First-principles data

Fe$_2$Ga$_3$ (space group P$\bar{3}$m1, No. 164) was studied in derived from the RPA on formation and cohesion (on r²SCAN's orbitals), where its formation energy of a compound per Ga atom by the RPA equals -0.31 eV.